Calculated properties

formula	symmetry	functional	result
PtTl2	Fm-3m	r²SCAN+rVV10	conventional cell volume (Z = 4) 288.2 Å³
ordered Al₀.₅Ga₀.₅As	P-3m1	DFT (LDA)	volume of the unit cell (8 atoms) 177.2 Å³; volume per atom 22.15 Å³
calcium palladium arsenide Ca₂Pd₃As	R-3m	DFT (r2SCAN)	volume of the conventional unit cell (hexagonal axes) 339.1 Å³; number of formula units Z 3
tetragonal PdO	-	RPBE	unit cell volume (4 atoms) 53.36 Å³; volume per atom 13.34 Å³
terbium aluminum silicide TbAl₂Si₂	P-3m1	DFT (r2SCAN)	cell volume V (5 atoms) 100.2 Å³
Ag2PdSn	P21/m	DFT (PBEsol)	volume of the unit cell (Z = 2) 137.7 Å³
hafnium vanadium molybdenum silicide Hf₂VMoSi₄	Pmmm	DFT (PBE)	unit cell volume (8 atoms) 124.9 Å³
tantalum titanium silicide TaTiSi₂	Cmmm	DFT (r2SCAN)	unit-cell volume 120.9 Å³; number of formula units Z 2; volume per atom 15.11 Å³
strontium mercury arsenide Sr₂HgAs₂	Cmc2₁	r²SCAN+rVV10	unit-cell volume 567.6 Å³; number of formula units Z 4; volume per atom 28.38 Å³
intermetallic Ag₅Cd₂	P-1	DFT (PBEsol)	conventional cell volume (Z = 1) 122.3 Å³; volume per atom 17.47 Å³
IrNiSi4	R-3m	DFT (PBE)	volume of the unit cell (hexagonal axes) 260.8 Å³; number of formula units Z 3
ordered Ta₀.₅Nb₀.₅N	P4/mmm	DFT (LDA)	unit cell volume 41.39 Å³; number of atoms in the cell 4; volume per atom 10.35 Å³
magnesium nickel hydride MgNi₇H₄	I4/mmm	DFT (PBE)	unit cell volume (Z = 2) 200.4 Å³
1T-HfSe₂	-	optB88-vdW	unit cell volume (3 atoms) 76.82 Å³; volume per atom 25.61 Å³
calcium hafnium titanium oxide Ca₂HfTiO₆	P4/mbm	DFT (r2SCAN)	cell volume 241.2 Å³; number of atoms in the cell 20; volume per atom 12.06 Å³
gadolinium antimonide GdSb₂	Cmce	r²SCAN+rVV10	conventional cell volume (24 atoms) 670.1 Å³
C₃₃H₃₄BLiN₂O₆	P1	r²SCAN+rVV10	cell volume (Z = 1) 702.2 Å³; volume per atom 9.120 Å³
Si₃BN₅	P-3	DFT (r2SCAN)	unit cell volume (Z = 6) 555.1 Å³
lithium indium silver oxide LiInAg₆O₄	R-3m	DFT (PBE)	volume of the conventional unit cell (hexagonal axes, 36 atoms) 671.0 Å³
K₃LiP₂O₇	C222₁	DFT (r2SCAN)	volume of the unit cell 749.8 Å³; number of formula units Z 4; volume per atom 14.42 Å³
Zn₄S₃O	P3m1	MACE-MPA-0 (machine-learned potential)	unit cell volume (Z = 1) 145.5 Å³; volume per atom 18.19 Å³
ZrPd6Bi	P4/mmm	BEEF-vdW	volume of the unit cell (Z = 1) 139.7 Å³
titanium manganese rhodium germanide TiMnRhGe	F-43m	BLYP	conventional cell volume 225.9 Å³; number of formula units Z 4
intermetallic LuYPt₂In	P4₂/mnm	DFT (r2SCAN)	unit cell volume (Z = 4) 428.0 Å³